First-principles data

1. K2Sr3I8 in C2/m: r2SCAN+rVV10 nearest-neighbour bond length d(Sr–I) 3.23 Å, nearest-neighbour bond length d(K–I) 3.48 Å
2. Ag2InSe2S in Cc: r2SCAN+rVV10 nearest-neighbour bond length d(Ag–S) 2.45 Å, nearest-neighbour bond length d(In–S) 2.46 Å, nearest-neighbour bond length d(Ag–Se) 2.56 Å, nearest-neighbour bond length d(In–Se) 2.58 Å
3. La3YBi3 in P2_13: r2SCAN+rVV10 nearest-neighbour bond length d(Y–Bi) 3.20 Å, nearest-neighbour bond length d(La–Bi) 3.25 Å
4. Y3Co2Ga in P4/mmm: r2SCAN meta-GGA nearest-neighbour bond length d(Y–Co) 2.92 Å, nearest-neighbour bond length d(Y–Ga) 3.08 Å
5. La2MnIr4As3 in P-4m2: r2SCAN meta-GGA nearest-neighbour bond length d(Ir–As) 2.44 Å, nearest-neighbour bond length d(Mn–Ir) 2.49 Å, nearest-neighbour bond length d(La–As) 3.22 Å
6. SrCu2GeS4 in I-42m: r2SCAN meta-GGA nearest-neighbour bond length d(Ge–S) 2.22 Å, nearest-neighbour bond length d(Cu–S) 2.38 Å, nearest-neighbour bond length d(Sr–S) 2.96 Å
7. La2IrCu2 in C2/m: r2SCAN meta-GGA Cu–Cu nearest-neighbor distance 2.42 Å, nearest-neighbour bond length d(Ir–Cu) 2.56 Å, nearest-neighbour bond length d(La–Ir) 2.91 Å
8. Sc6AgAl2 in P42/mnm: r2SCAN meta-GGA nearest-neighbour bond length d(Sc–Ag) 2.86 Å, nearest-neighbour bond length d(Sc–Al) 2.95 Å
9. BaPd2SbAs in I4/mmm: r2SCAN meta-GGA nearest-neighbour bond length d(Pd–As) 2.55 Å, nearest-neighbour bond length d(Pd–Sb) 2.77 Å, nearest-neighbour bond length d(Ba–As) 3.45 Å
10. RbGaCr2O8 in C2/m: r2SCAN meta-GGA nearest-neighbour bond length d(Cr–O) 1.60 Å, nearest-neighbour bond length d(Ga–O) 1.96 Å, nearest-neighbour bond length d(Rb–O) 2.95 Å
11. Mg2AgZn in P4/mmm: r2SCAN meta-GGA nearest-neighbour bond length d(Mg–Ag) 2.84 Å, nearest-neighbour bond length d(Mg–Zn) 2.84 Å
12. Rh3PtB2 in Pm: r2SCAN meta-GGA nearest-neighbour bond length d(Rh–B) 2.08 Å, nearest-neighbour bond length d(Pt–B) 2.15 Å